Simulation summary

Pb₃W₂Te₇ (space group No. 1) by r2SCAN+rVV10 => cell volume 737.5 Å³, number of atoms in the cell 24
B20 CoSi (space group P213) by DFT-r2SCAN => cell volume 84.24 Å³, number of atoms in the cell 8, volume per atom 10.53 Å³
ZnRh₂In (space group No. 225) by DFT-r2SCAN => cell volume (Z = 4) 238.4 Å³, volume per atom 14.90 Å³
CaRhGa (space group P4/nmm) by DFT-r2SCAN => cell volume 126.4 Å³, number of formula units Z 2